First-principles data

According to r2SCAN+rVV10, a film of tetragonal ZnGeP2(110) on γ-Sr2GeSe4(100) has a work of separation of 0.64 J/m², a shortest distance across of 2.46 Å and an interface dipole of 1.62 eV.
According to r2SCAN+rVV10, the Pd(111)/ZrO2(210) (polar orthorhombic hafnia structure) interface (remark: this method failed a lab check: a work of adhesion's change between two substrates) has a work of separation of 1.42 J/m², a work of adhesion (at most twice the metal's surface energy) of 1.42 J/m² and a contact angle of 104 degrees.
At the r2SCAN+rVV10 level, a film of cubic PrB6(111) on B2 TbZn(111) shows a work of separation of 2.01 J/m², a shortest distance across of 2.26 Å and a contact potential of 0.24 eV.
According to r2SCAN+rVV10, P-421m BaTe3(001) on Pa-3 PtP2(100) has a work of separation of 1.12 J/m², a shortest distance across of 2.52 Å and an interface dipole of -0.0353 eV.
At the r2SCAN+rVV10 level, P63mc AlN(10-10) on R-3m RbLuS2(10-11) shows a work of separation of 0.803 J/m², a shortest distance across of 2.19 Å and an interface dipole of 1.81 eV.
At the r2SCAN+rVV10 level, a film of tetragonal Sm2O2Te(103) on tetragonal BaTiO3(210) shows a work of separation of 1.82 J/m², a shortest distance across of 1.96 Å and an interface dipole of 0.36 eV.
At the r2SCAN+rVV10 level, a film of cubic Cs2PtCl6(110) on cubic PbF2(110), lattice match 2 shows a work of separation of 0.162 J/m², a shortest distance across of 2.96 Å and an interface dipole of 0.182 eV.
According to r2SCAN+rVV10, a film of orthorhombic AlGaN2(100) [wurtzite (11-20)] on trigonal CaMg2As2(0001) has a work of separation of 1.62 J/m², a shortest distance across of 2.01 Å and an interface dipole of 1.15 eV.
According to r2SCAN+rVV10, a film of bct In(110) on tetragonal La2O2Te(103) (remark: this method failed a lab check: work of separation) has a work of separation of 0.632 J/m².
According to r2SCAN+rVV10, a film of face-centered cubic Pd(111) on trigonal MgO2H2(0001) (remark: this method failed a lab check: work of separation) has a work of separation of 0.560 J/m².
At the r2SCAN+rVV10 level, a film of Mn5Si3-type Ti5Si3(10-10) on trigonal BaSb2O6(10-11) (remark: this method failed a lab check: work of separation) shows a work of separation of 4.19 J/m².
At the r2SCAN+rVV10 level, a film of face-centered cubic Pt(111) on cubic CdF2(111) (remark: this method failed a lab check: work of separation) shows a work of separation of 0.801 J/m².
According to r2SCAN+rVV10, a film of cubic GaSb(100) on tetragonal BiOF(001) has a work of separation of 0.44 J/m², a shortest distance across of 2.06 Å and an interface dipole of 0.94 eV.
At the r2SCAN+rVV10 level, a film of monoclinic Ta2O5(100) on tetragonal SnO2(101) shows a work of separation of 3.35 J/m², a shortest distance across of 2.07 Å and an interface dipole of 0.09 eV.
At the r2SCAN+rVV10 level, a film of orthorhombic Fe3C(110) on TiSi2(001) (Fddd) shows a work of separation of 4.33 J/m², a shortest distance across of 2.01 Å and a contact potential of 0.971 eV.
At the r2SCAN+rVV10 level, Fm-3m CsF(100) on C2/c Lu2SiO5(10-1) shows a work of separation of 0.56 J/m², a shortest distance across of 2.07 Å and an interface dipole of -2.01 eV.
According to r2SCAN+rVV10, a film of hexagonal YB2(10-11) on orthorhombic LaLuO3(100) (remark: this method failed a lab check: work of separation) has a work of separation of 1.55 J/m².
At the r2SCAN+rVV10 level, a film of cubic MgPd(110) on orthorhombic PtSi(011) shows a work of separation of 2.39 J/m², a shortest distance across of 2.31 Å and a contact potential of -0.834 eV.
At the r2SCAN+rVV10 level, the W(110)/MoO2(010) (tugarinovite type) interface (remark: this method failed its lab check) shows a work of separation of 3.28 J/m², a work of adhesion (at most twice the metal's surface energy) of 3.28 J/m² and a contact angle of 99 degrees.
According to r2SCAN+rVV10, a film of body-centered cubic V(110) on bixbyite Dy2O3(110) (remark: this method failed a lab check: work of separation) has a work of separation of 1.78 J/m².
According to r2SCAN+rVV10, a film of delafossite PtCoO2(0001) on cubic ZrB12(110) has a work of separation of 6.48 J/m² and a shortest distance across of 1.98 Å.
At the r2SCAN+rVV10 level, a film of face-centered cubic Th(111) on monoclinic Ba2TiO4(010) (remark: this method failed a lab check: work of separation) shows a work of separation of 0.84 J/m².
At the r2SCAN+rVV10 level, P63/mmc Mg(0001) on Pnma LaYO3(100) (remark: this method failed a lab check: work of separation) shows a work of separation of 0.928 J/m².
According to r2SCAN+rVV10, the Pd(001)/ZrSi(111) (FeB type) interface (remark: this method failed its lab check) has a work of separation of 4.56 J/m², a work of adhesion (at most twice the metal's surface energy) of 4.20 J/m² and a contact angle of 0 degrees.